Simulation summary

With r²SCAN with HSE06 band edges, we obtain for Hᵢ in chalcopyrite GaAs₀.₅P₀.₅ (growth conditions most conducive to defect formation) a formation energy at the VBM for charge state +1 of 1.25 eV, a formation energy at the VBM for charge state 0 of 2.70 eV and a formation energy at the VBM for charge state -1 of 3.32 eV.